Computed values

Hf2TiTe3H6 in Cm by HISS+SOC → cell volume V (24 atoms) 316.7 Å³
TiNb₃C₂P₂ in P3m1 by HSE06 → cell volume V (Z = 1) 104.9 Å³
Pd12Ag3Sn in P4/mmm by MACE-MPA-0 (machine-learned potential) → cell volume V 259.1 Å³, number of formula units Z 1, volume per atom 16.19 Å³
Ag₂In₃ in C2/m by PBEsol → cell volume V 210.7 Å³, number of formula units Z 2
RbAu3Se2 in P-3m1 by PBE → cell volume V (6 atoms) 192.8 Å³
Ti₂CSb in P6₃/mmc by PBEsol → cell volume V (Z = 2) 116.3 Å³
TiNb₂Mo in Immm by r2SCAN → cell volume V (Z = 2) 136.4 Å³
rhombohedral bismuth iodide in R-3 by HSE06+D3 → cell volume V (hexagonal axes) 965.8 Å³, number of atoms in the cell 24, volume per atom 40.24 Å³
RhRu₂Al₃ in P-3m1 by LAK → cell volume V (6 atoms) 81.60 Å³, volume per atom 13.60 Å³
Pb2ScRuO6 in C2/m by r2SCAN → cell volume V 257.4 Å³, number of formula units Z 2, volume per atom 12.87 Å³
Be4In3Al5S16 in P-4 by r2SCAN → cell volume V 575.1 Å³, number of atoms in the cell 28
Cs₂Pt₃Se₄ in Fmmm by r²SCAN+rVV10 → cell volume V (36 atoms) 1026 Å³
Ni3Si in Pm-3m by PBEsol → cell volume V 41.48 Å³, number of formula units Z 1
Tl₂HgO₂ in R-3m by r²SCAN+rVV10 → cell volume V (hexagonal axes) 336.6 Å³, number of atoms in the cell 15, volume per atom 22.44 Å³
ordered Hg₀.₅Zn₀.₅Se in P3m1 by SevenNet-l3i5 (machine-learned potential) → cell volume V 108.6 Å³, number of atoms in the cell 4
ScZnGa₂ in P4/mmm by r2SCAN → cell volume V (4 atoms) 65.96 Å³
LaRhPtAs2 in P4/nmm by r2SCAN → cell volume V 192.6 Å³, number of formula units Z 2
ordered K₀.₅Rb₀.₅NaSe in P4mm by PET-OMat-S+D3(BJ) (machine-learned potential) → cell volume V 174.4 Å³, number of atoms in the cell 6
ZrTa₂SiC₄ in P3m1 by HISS → cell volume V (Z = 1) 107.6 Å³
Ga2NAs in P3m1 by SevenNet-0 (machine-learned potential) → cell volume V 72.34 Å³, number of atoms in the cell 4
Au₃Cu₃Sn₂ in Amm2 by PET-OMat-S (machine-learned potential) → cell volume V (Z = 2) 280.1 Å³
CaPtZn₂Ge in I4mm by r2SCAN → cell volume V 187.2 Å³, number of formula units Z 2
Cu₃Mo₁₃ in Amm2 by PET-MAD-S 1.6 (machine-learned potential) → cell volume V (32 atoms) 481.3 Å³, volume per atom 15.04 Å³
CdAg in R-3m by r²SCAN+D3(BJ)-ATM+SOC → cell volume V (hexagonal axes, Z = 3) 111.1 Å³, volume per atom 18.52 Å³